Computed values

According to PBEsol+DMFT, LaFe (R-3m) has a Sommerfeld coefficient of 26.30 mJ/(mol K²).
At the r2SCAN+rVV10 level, GeTeSe glass (atomic ratio Ge:Te:Se = 13:32:55) (remark: a learned potential made the glass) shows a S_vib(300 K) of 5.42 k_B per atom and a ZPE of 23.2 meV per atom.
At the r²SCAN level, La2Ir4SbAs3 (P-4m2) shows an energy above the convex hull of 91 meV per atom, a cohesive energy of the solid of 5.55 eV/atom, a density of states at the Fermi level of 0.44 per eV per atom, an unenhanced Sommerfeld coefficient γ of 10.5 mJ/(mol K²), a crystal density of 11.9 g/cm3 and a ΔH_f (incl. SOC) of -0.788 eV/atom.
According to PBEsol+DMFT, Co2NiCu3Sn2 (Pm) ([001] axis strained uniaxially by +0.5%) has a Sommerfeld coefficient of 29.856 mJ/(mol K²).
At the PBEsol+DMFT level, NbAg4 (I4/m) (-3% biaxial strain in the (001) plane) shows a Sommerfeld coefficient of 13.640 mJ/(mol K²).
At the r²SCAN level, Hf3V8Mo (P3m1) shows an energy above the convex hull of 52 meV per atom, a cohesive energy of the solid of 5.17 eV/atom, a density of states at the Fermi level of 1.54 per eV per atom, an unenhanced Sommerfeld coefficient γ of 43.4 mJ/(mol K²), a crystal density of 9.24 g/cm3 and a ΔH_f (incl. SOC) of 0.002 eV/atom.
At the r²SCAN level, Ti11PdP8 (Pbam) shows an energy above the convex hull of 7 meV per atom, a cohesive energy of the solid of 5.37 eV/atom, a density of states at the Fermi level of 0.56 per eV per atom, an unenhanced Sommerfeld coefficient γ of 26.6 mJ/(mol K²) and a crystal density of 4.86 g/cm3.
According to r²SCAN, Sc3TlB (Pm-3m) has an energy above the convex hull of 70 meV per atom, a cohesive energy of the solid of 4.51 eV/atom, a density of states at the Fermi level of 0.78 per eV per atom, an unenhanced Sommerfeld coefficient γ of 9.15 mJ/(mol K²), a crystal density of 5.69 g/cm3 and a ΔH_f (incl. SOC) of -0.461 eV/atom.
At the r²SCAN level, Ta2Cu3Ge (P63/mmc) shows an energy above the convex hull of 87 meV per atom, a cohesive energy of the solid of 5.35 eV/atom, a density of states at the Fermi level of 0.78 per eV per atom, an unenhanced Sommerfeld coefficient γ of 11.04 mJ/(mol K²), a crystal density of 12.57 g/cm3 and a ΔH_f (incl. SOC) of -0.110 eV/atom.
At the r²SCAN level, La2MnPt3Ge4 (P-4m2) shows an energy above the convex hull of 0.0 meV per atom, a cohesive energy of the solid of 5.33 eV/atom, a density of states at the Fermi level of 0.41 per eV per atom, an unenhanced Sommerfeld coefficient γ of 9.6 mJ/(mol K²), a crystal density of 10.26 g/cm3 and a ΔH_f (incl. SOC) of -0.955 eV/atom.
According to PBEsol, quasi-harmonic to first order, at constant pressure, with the electrons' part, if any, naquite (iron monosilicide) (FeSi) has a heat capacity at constant pressure at 300 K by PBEsol of 43.0 J/(mol K). When FeSi (P213) is measured, the heat capacity is 47.8 J/(mol K) (298.16 K).
At the r²SCAN level, CaCoIn5 (P4/mmm) shows an energy above the convex hull of 31 meV per atom, a cohesive energy of the solid of 2.92 eV/atom, a density of states at the Fermi level of 0.35 per eV per atom, an unenhanced Sommerfeld coefficient γ of 5.74 mJ/(mol K²) and a crystal density of 7.08 g/cm3.
According to r²SCAN, Y3Ga11 (Immm) has an energy above the convex hull of 43 meV per atom, a cohesive energy of the solid of 3.58 eV/atom, a density of states at the Fermi level of 0.25 per eV per atom, an unenhanced Sommerfeld coefficient γ of 8.1 mJ/(mol K²) and a crystal density of 6.49 g/cm3.
At the PBEsol+DMFT level, Nb4Ru2CoCu (Amm2) shows a Sommerfeld coefficient of 18.296 mJ/(mol K²).
At the r²SCAN level, VSbS2 (C2/c) shows an energy above the convex hull of 83 meV per atom, a cohesive energy of the solid of 4.04 eV/atom, a density of states at the Fermi level of 0.36 per eV per atom, an unenhanced Sommerfeld coefficient γ of 3.40 mJ/(mol K²), a crystal density of 4.74 g/cm3 and a ΔH_f (incl. SOC) of -0.761 eV/atom.
At the r²SCAN level, SrPdAg3 (P21/m) shows an energy above the convex hull of 68 meV per atom, a cohesive energy of the solid of 3.15 eV/atom, a density of states at the Fermi level of 0.30 per eV per atom, an unenhanced Sommerfeld coefficient γ of 3.55 mJ/(mol K²) and a crystal density of 8.12 g/cm3.